First-principles data

Crystal, Space group, Theory, Remark, Energy relative to the P1 structure [meV/atom]
SeO2, I41/amd, HSE06+D3(BJ), doubtful: it includes the strain energy of another functional's geometry, 530.8